## hexagonal Ti$_6$ZnSb$_2$ in P$\bar{6}$2m, #189
DFT (r2SCAN) results
width of the hyperbolic frequency range: 0.00 eV
average interband contribution to Im(ε) in the 800–2500 nm range: 35